DFT results

rhombohedral As2TeSe2 (R3m, rhombohedral), p-type conduction by r2SCAN+SOC (remark: The undoped crystal's own electrons and holes change the coefficient by 10 μV/K or more up to 10¹⁸ per cm³ at 600 K and up to 10¹⁹ at 900 K, and the second set's often at heavier doping and lower temperature too. Those values, of which some even have their sign reversed, hang on the gap, and on giving electrons and holes the same relaxation time. r2SCAN usually makes a gap too narrow. HSE06 gives these bands a gap of 0.69 eV) -> peak relaxation-time-normalized power factor at 300 K 26 ×10¹⁰ W/(m K² s), peak relaxation-time-normalized power factor at 600 K 63 ×10¹⁰ W/(m K² s), peak relaxation-time-normalized power factor at 900 K 100 ×10¹⁰ W/(m K² s)
monoclinic La8Pd2Se2S3O (C2/m, monoclinic), at a pressure of 3 GPa by DFT (r2SCAN) -> largest Se–ligand distance in the first coordination shell 3.136 Å, (V − V0)/V0 -3.663 %
cubic Mn5Ni8Sn3 (Pm-3m, cubic) by DFT (r2SCAN) -> site magnetic moment (max.) 3.96 μ_B, Js 1.26 T, magnitude of the spin polarisation P at the Fermi energy 43 %, energy advantage of parallel spin alignment over the best alternative arrangement 40 meV per magnetic atom
hexagonal ordered CsZnAs0.5Sb0.5 (P-6m2, hexagonal) by hybrid DFT (HSE06) -> calculated lowest direct bandgap 0.335 eV
trigonal KCoScF6 (P312, trigonal) by r2SCAN+U -> formation energy relative to the convex hull 44 meV/atom, density ρ 2.95 g cm⁻³
TiCoRhSi (F-43m) by DFT (r2SCAN) -> magnetic moment per atom 0.50 Bohr magnetons per atom
triclinic Ga7Ti8IrF48 (P-1, triclinic) by r2SCAN+U (remark: the magnetic order is undecided) -> site magnetic moment (max.) 0.73 μ_B, Js 0.12 T, energy advantage of parallel spin alignment over the best alternative arrangement 0.0 meV per magnetic atom
monoclinic AlTaS4 (P2/m, monoclinic), p-type conduction by HSE06+SOC -> Seebeck coefficient at 900 K and a carrier concentration of 1e+18 cm⁻³ -113 μV/K, Seebeck coefficient at 900 K and a carrier concentration of 1e+19 cm⁻³ 265 μV/K, Seebeck coefficient at 900 K and a carrier concentration of 1e+20 cm⁻³ 306 μV/K, Seebeck coefficient at 900 K and a carrier concentration of 1e+21 cm⁻³ 150 μV/K